## Co4GeSi (P3m1)
DFT (r2SCAN) results
total magnetic moment per formula unit: 4.51 Bohr magnetons

## BaCa3Ni4(SO4)8 (C2)
r2SCAN+U results
total magnetic moment per formula unit: 0.00 Bohr magnetons

## inverse spinel NiFe2O4 (Imma)
DFT (r2SCAN) results
total magnetic moment per formula unit: 2.00 Bohr magnetons

## CaNiIn2 (Cmcm)
DFT (r2SCAN) results
total magnetic moment per formula unit: 0.00 Bohr magnetons

## Ir6Ga2B (Fm-3m)
DFT (r2SCAN) results
total magnetic moment per formula unit: 0.00 Bohr magnetons

## Pt2Au (P-3m1)
revTPSS results
total magnetic moment per formula unit: 0.00 Bohr magnetons

## CuAlGeSe4 (I-4)
r2SCAN+rVV10 results
total magnetic moment per formula unit: 0.00 Bohr magnetons

## MnBi2 (P-3m1)
r2SCAN+rVV10 results
total magnetic moment per formula unit: 0.00 Bohr magnetons

## Y2ScNi2Bi5 (P3m1)
r2SCAN+rVV10 results
remark: the magnetic order is undecided
total magnetic moment per formula unit: 0.07 Bohr magnetons

## La3Ti4Si2N11 (P4bm)
revTPSS results
total magnetic moment per formula unit: 0.00 Bohr magnetons

## LiGaTe2 (P-42c)
r2SCAN+rVV10 results
total magnetic moment per formula unit: 0.00 Bohr magnetons

## Sc2Cu2In (P4/mbm)
DFT (r2SCAN) results
total magnetic moment per formula unit: 0.00 Bohr magnetons